Simulation summary

jacutingaite-type HgPd$_2$Se$_3$ by r2SCAN+rVV10 → unit cell volume (12 atoms) 247.9 Å³
In$_2$Sn (C2/m) by SOGGA11 → unit cell volume (12 atoms) 330.9 Å³
AGS (AgGaS$_2$) (Fdd2) by r²SCAN → volume of the unit cell (Z = 8) 687.8 Å³
CdSbAsO$_5$ (P$\bar{1}$) by r²SCAN → unit cell volume (16 atoms) 228.4 Å³
RbAuS$_2$ (Pmmm) by GGA-PBEsol → unit cell volume 110.2 Å³, number of formula units Z 1
ScIn2N3 (Immm) by r²SCAN → volume of the conventional unit cell 147.7 Å³, number of formula units Z 2
Cd3Hg2Se5 (I-4m2) by LDA → volume of the conventional unit cell (20 atoms) 555.7 Å³
TaCu3 (Pm-3m) by EAM (force field) → volume of the conventional unit cell 49.88 Å³, number of atoms in the cell 4
Pd$_7$Pt$_3$ (C2/m) by r²SCAN → unit cell volume (20 atoms) 300.6 Å³
TaRuNiSi3 (Cm) by MACE-MPA-0 (machine-learned potential) → volume of the unit cell 185.7 Å³, number of atoms in the cell 12
Ca5Sm2Ir (R-3m) by r²SCAN → conventional cell volume (hexagonal axes, 24 atoms) 930.5 Å³, volume per atom 38.77 Å³
ZrTi$_2$Te$_6$ (P$\bar{3}$1m) by BEEF-vdW → unit-cell volume 267.5 Å³, number of formula units Z 1
alpha-quartz SiO2 (P3121) by GGA-PBEsol → cell volume 115.4 Å³, number of formula units Z 3, volume per atom 12.82 Å³
YPd6Sb (P4/mmm) by r²SCAN → cell volume 133.6 Å³, number of atoms in the cell 8
NaMoGa$_2$F$_6$ (Fm$\bar{3}$m) by HSE06 → unit-cell volume 624.7 Å³, number of atoms in the cell 40
BaSrCa$_2$S$_4$ (Cmmm) by vdW-DF2 → unit cell volume 454.4 Å³, number of formula units Z 2, volume per atom 28.40 Å³
V$_2$W$_2$O$_{11}$ (Amm2) by r²SCAN → volume of the conventional unit cell 468.6 Å³, number of formula units Z 2, volume per atom 15.62 Å³
WCo (P4/mmm) by r²SCAN → conventional cell volume (2 atoms) 26.50 Å³
SrHgI (P4/nmm) by r2SCAN+rVV10 → unit cell volume 205.1 Å³, number of formula units Z 2
Ruddlesden-Popper Sr$_3$Fe$_2$O$_6$ (I4/mmm) by rigid-ion Morse (force field) (remark: not the ground state) → unit cell volume (22 atoms) 306.8 Å³
La$_3$Mg$_2$Sb$_3$O$_{14}$ (Cm) by r²SCAN → cell volume (44 atoms) 577.7 Å³
Nb$_2$MoTe$_4$ (P6$_1$) by r2SCAN+rVV10 → unit-cell volume 1071 Å³, number of formula units Z 6
ThPd$_6$Pb (P4/mmm) by r²SCAN → unit cell volume 141.4 Å³, number of atoms in the cell 8, volume per atom 17.67 Å³
Ru$_2$Ga$_2$Ge (P$\bar{3}$m1) by MACE-MPA-0 (machine-learned potential) → volume of the conventional unit cell 80.49 Å³, number of atoms in the cell 5